First-principles data

When P2 Pd3 S2 Se6 (P3̄m1, #164) is calculated with r2SCAN+rVV10, the isochoric specific heat capacity (298 K) is 0.318 J/(g K). We ran r2SCAN on Bi2 Fe1 Hf2 Ni1 (I4̄2d, #122) and found that its isochoric specific heat capacity (298 K) is 0.160 J/(g K). We ran r2SCAN+U on Ga2 Mo1 O6 V1 (C2/c, #15) and found that its isochoric specific heat capacity (298 K) is 0.484 J/(g K). When TlCuHfSe3 (Cmcm) is calculated with r2SCAN, the isochoric specific heat capacity (298 K) is 0.212 J/(g K). When half-Heusler LiCdAs (F-43m) is calculated with r2SCAN, the isochoric specific heat capacity (298 K) is 0.360 J/(g K). When Se5 Sn1 Sr4 (I4, #79) is calculated with r2SCAN+rVV10, the isochoric specific heat capacity (298 K) is 0.281 J/(g K). We ran r2SCAN on I1 Na1 Ni1 O6 (P312, #149) and found that its isochoric specific heat capacity (298 K) is 0.524 J/(g K). We ran r2SCAN on N12 O1 P6 Zn4 (I4̄3m, #217) and found that its isochoric specific heat capacity (298 K) is 0.535 J/(g K). We ran r2SCAN on O4 Pb3 (Pbam, #55) and found that its isochoric specific heat capacity (298 K) is 0.221 J/(g K). When Cr2 Ni1 O6 Ti1 (R3, #146) is calculated with r2SCAN+U, the isochoric specific heat capacity (298 K) is 0.593 J/(g K).